| formula | space group | system | functional | remark | result |
|---|---|---|---|---|---|
| film of LaSb (100) on orthorhombic BiVO₄ (010) | - | - | r2SCAN+rVV10 with HSE06 band edges | this method failed a lab check: a barrier's change between two metals on one substrate | p-type barrier height 3.24 eV |
| Rb₂Am₃O₆ (rubidium americium oxide) | C2/m, monoclinic | - | r2SCAN | - | mean Bader atomic volume of rubidium 26.5 Å3; mean Bader atomic volume of americium 18.1 Å3; mean Bader atomic volume of oxygen 16.8 Å3 |
| Ag₂MgSnTe₄ (silver magnesium tin telluride) | I4̄2m, tetragonal | at 300 K | r2SCAN+rVV10 | - | frequency below which phonons contribute 50% of κ_L in 100 nm grains 30 cm⁻¹; frequency below which phonons contribute 90% of κ_L in 100 nm grains 74 cm⁻¹ |
| ordered Cd₀.₅Zn₀.₅S | Pna2₁, orthorhombic | sulfur antisite on the zinc site | DD-RSH-CAM | - | double donor level (2+/1+) above E_v 0.56 eV; double donor level (2+/1+) below E_c 2.77 eV; donor level (1+/0) above E_v 1.09 eV; donor level (1+/0) below E_c 2.24 eV; acceptor level (0/1-) above E_v 2.38 eV; acceptor level (0/1-) below E_c 0.95 eV |
| CaNiCuAs₂ (calcium nickel copper arsenide) | I4̄m2, tetragonal | - | r2SCAN | - | Ca 3d partial density of states at the Fermi level per eV per Ca atom 0.15; Ni 3d partial density of states at the Fermi level per eV per Ni atom 0.52; Cu 3d partial density of states at the Fermi level per eV per Cu atom 0.099; As 4s partial density of states at the Fermi level per eV per As atom 0.026; As 4p partial density of states at the Fermi level per eV per As atom 0.27 |
| ordered SrTe₀.₅S₀.₅ | R3̄m, rhombohedral | - | r2SCAN with spin–orbit coupling | - | intrinsic Seebeck coefficient at 900 K -435 μV/K |
| Fe₀.₅Ni₀.₅MoO₄ | P2/c, monoclinic | chemically disordered alloy | r2SCAN+U | The cell didn't keep the structure that is given, since the atoms of one kind of site moved 0.09 Å together, so its values are those of a distorted form | V/N 10.9 A^3/atom |
| Sc₆MnGa₅ intermetallic | Immm, orthorhombic | - | r2SCAN | metallic, and in good metals electrons carry most of the heat | B/G 2.35; longitudinal speed of sound 5.01 km/s; transverse sound velocity 2.61 km/s; Debye velocity 2.92 km/s; θ_D 327 K; minimal lattice thermal conductivity (k_min) 0.81 W/(m K) |
| SrCd₂Sb₂ (strontium cadmium antimonide) | P3̄m1, trigonal | - | r2SCAN with spin–orbit coupling | The undoped crystal's own electrons and holes change the coefficient by 10 μV/K or more up to 10¹⁸ per cm³ at 300 K, up to 10¹⁹ at 600 K and up to 10¹⁹ at 900 K, and the second set's often at heavier doping and lower temperature too. Those values, of which some even have their sign reversed, hang on the gap, and on giving electrons and holes the same relaxation time. r2SCAN usually makes a gap too narrow. HSE06 gives these bands a gap of 0.40 eV | intrinsic Seebeck coefficient along the a axis at room temperature -194 μV/K; intrinsic Seebeck coefficient along the a axis at 600 K -178 μV/K; intrinsic Seebeck coefficient along the a axis at 900 K -146 μV/K; Seebeck coefficient S_c of the undoped material at room temperature 336 μV/K; Seebeck coefficient S_c of the undoped material at 600 K 351 μV/K; Seebeck coefficient S_c of the undoped material at 900 K 312 μV/K |
| Rb₃GePSe₇ | P1̄, triclinic | vacant germanium site | r2SCAN+rVV10 with HSE06 band edges | further charges may be stable | transition level (0/2-) above E_v 1.48 eV; transition level (0/2-) below E_c 1.02 eV |
| Y3Mg3Pt2Ag | P-62m | - | r2SCAN | - | ratio of absorption cross-section to particle volume for a small sphere suspended in water at wavelengths of 400 to 700 nm 23 μm²/μm³; ratio of absorption cross-section to particle volume for a small sphere suspended in water at wavelengths of 700 to 1350 nm 6.5 μm²/μm³ |
| FeGe₂ (iron digermanide) | C2/m, monoclinic | - | r2SCAN | - | heat of formation 0.13 eV/atom |